Q: What does PET-OMat (a learned potential that was trained on PBE), at its own relaxed structure and not DFT's give for rock-salt tantalum(IV) carbide?
A: The E_f is -0.59 eV atom⁻¹.
In the lab, it shows a formation enthalpy of -35 kcal/mol (298 K).

Task: estimate the r²SCAN+rVV10 result for Li2SrPbI6 in R3.
Answer: distance to the convex hull 28 meV atom⁻¹, cohesive energy 3.02 eV atom⁻¹, D_calc 4.79 g/cm3 and formation energy with SOC -1.282 eV atom⁻¹

Task: estimate the r2SCAN meta-GGA result for ScTi5Zn6 in C2/m.
Answer: total magnetic moment per atom 0.00 Bohr magnetons per atom

Q: What does r2SCAN meta-GGA give for the (102) surface of Cu2InAlS4 in I-4 (ending in Cu2InAlS3 over S, from the bulk band edges)?
A: The conduction band minimum below the vacuum level is 4.25 eV.

Q: What does GGA-PBEsol give for lithium indium ditelluride in P-3m1 (at a pressure of 2 GPa)?
A: The lowest zone-centre optic mode frequency (negative when imaginary) is 94.60 cm^-1.

Task: estimate the r²SCAN+rVV10 with HSE06 band edges result for Cl on O's site in Au2(SeO3)2(SeO4) in Cmc21 (site 4a at 0 0.29 0.81, in equilibrium with the phases into which the crystal would decompose).
Answer: E_f(q = +1, EF = E_VBM) 0.17 eV and E_f(q = -1, EF = E_VBM) 4.69 eV

Task: estimate the r²SCAN+rVV10 result for Al(111)/HfO2(001) (tetragonal zirconia structure).
Answer: separation between the metal and substrate slabs 1.88 angstrom

Q: What does HSE06 hybrid DFT give for Fr2Zn2S3 in C2/m?
A: The calculated minimum direct energy gap is 2.76 eV, the calculated band gap with SOC is 2.73 eV and the calculated minimum direct band gap with spin-orbit coupling is 2.73 eV.

Task: estimate the r2SCAN meta-GGA result for Ba3Sr4(BO3)3F5 in P63mc.
Answer: distance to the convex hull 0.0 meV atom⁻¹, cohesive energy 6.01 eV atom⁻¹ and D_calc 4.88 g/cm3
Experimentally, it has a density of 4.814 g/cm³ (calculated from X-ray cell, X-ray diffraction).

Q: What does r²SCAN+rVV10 give for C13H11Cl2N2Sb in P21/m?
A: The conduction-band effective mass is 3.10 mₑ.

Task: estimate the r2SCAN meta-GGA result for RbCdYBr6 in P312.
Answer: E_f -1.90 eV atom⁻¹

Q: What does r²SCAN+rVV10 give for K3Tl5Br8 in R-3m?
A: The potassium phonon band centre is 114 cm^-1, the thallium phonon band centre is 42 cm^-1 and the bromine phonon band centre is 72 cm^-1.

Task: estimate the r²SCAN and HSE06 result for AgPtF6 in P-1.
Answer: max. polar LO freq. 643 cm^-1

Q: What does r²SCAN+rVV10 with HSE06 band edges give for P-3m1 SrMg2Sb2(0001) on P-3m1 La2O3(0001)?
A: The valence band step from La2O3 to SrMg2Sb2 is 3.40 eV and the conduction band step from La2O3 to SrMg2Sb2 is -0.584 eV.

Q: What does r²SCAN+rVV10 give for ordered WTe1.5Se0.5 in P-6m2?
A: The avg. Bader charge (W) is 0.83 e, the avg. Bader charge (Te) is -0.35 e and the avg. Bader charge (Se) is -0.62 e.

Q: What does r²SCAN shifted to the HSE06 gap give for MnRhVSe4 in P1?
A: The calculated absorption threshold measured from the band-gap energy is 0.03 eV, the direct-transition absorption onset at α = 10 × 10⁴ cm⁻¹ is 1.21 eV, the direct contribution to the absorption coefficient at 589 nm is 35 per μm and the ideal solar cell efficiency η (thickness L = 0.5 μm, direct absorption) is 30.0 %.